Simulation summary

C9H12N6OS [P-1]; r2SCAN + SOC; SOC-induced valence-band spin splitting 0.00 meV; valence-band spin-splitting coefficient α 0.00 eV Å; conduction band spin-splitting energy 0.00 meV; k-linear conduction-band spin-splitting coefficient 0.00 eV Å
In2S3 [C2/m]; r2SCAN + SOC; SOC-induced valence-band spin splitting 0.00 meV; valence-band spin-splitting coefficient α 0.00 eV Å; conduction band spin-splitting energy 0.00 meV; k-linear conduction-band spin-splitting coefficient 0.00 eV Å
SrGa2O4 [I-42d]; r2SCAN + SOC; SOC-induced valence-band spin splitting 0.00 meV; conduction band spin-splitting energy 0.00 meV
geikielite (MgTiO3); r2SCAN + SOC; SOC-induced valence-band spin splitting 0.00 meV; valence-band spin-splitting coefficient α 0.00 eV Å; conduction band spin-splitting energy 0.00 meV; k-linear conduction-band spin-splitting coefficient 0.00 eV Å
KSn2Br5 [I4/mcm]; r2SCAN + SOC; SOC-induced valence-band spin splitting 0.00 meV; valence-band spin-splitting coefficient α 0.00 eV Å; conduction band spin-splitting energy 0.00 meV; k-linear conduction-band spin-splitting coefficient 0.00 eV Å
Cs4SrPb3F12 [Im-3m]; r2SCAN + SOC; SOC-induced valence-band spin splitting 0.00 meV; valence-band spin-splitting coefficient α 0.00 eV Å; conduction band spin-splitting energy 0.00 meV; k-linear conduction-band spin-splitting coefficient 0.00 eV Å
HgInSBr [P3m1]; r2SCAN + SOC; SOC-induced valence-band spin splitting 0.00 meV; valence-band spin-splitting coefficient α 0.05 eV Å; conduction band spin-splitting energy 0.00 meV; k-linear conduction-band spin-splitting coefficient 0.06 eV Å
SrTa2O3(PO4)2 [R-3m]; r2SCAN + SOC; SOC-induced valence-band spin splitting 0.00 meV; valence-band spin-splitting coefficient α 0.00 eV Å; ΔSO (conduction band) 0.44 eV; conduction band spin-splitting energy 0.00 meV; k-linear conduction-band spin-splitting coefficient 0.00 eV Å
Ca5Ge2N6 [C2/c]; r2SCAN + SOC; SOC-induced valence-band spin splitting 0.00 meV; valence-band spin-splitting coefficient α 0.00 eV Å; conduction band spin-splitting energy 0.00 meV; k-linear conduction-band spin-splitting coefficient 0.00 eV Å
BeIBr [Ima2]; r2SCAN + SOC; SOC-induced valence-band spin splitting 7 meV; valence-band spin-splitting coefficient α 0.11 eV Å; conduction band spin-splitting energy 22 meV
BaSc2Te4 [Cmcm]; r2SCAN + SOC; SOC-induced valence-band spin splitting 0.00 meV; valence-band spin-splitting coefficient α 0.00 eV Å; conduction band spin-splitting energy 0.00 meV; k-linear conduction-band spin-splitting coefficient 0.00 eV Å
TlAuCl2 [R-3m]; r2SCAN + SOC; SOC-induced valence-band spin splitting 0.00 meV; valence-band spin-splitting coefficient α 0.00 eV Å; conduction band spin-splitting energy 0.00 meV; k-linear conduction-band spin-splitting coefficient 0.00 eV Å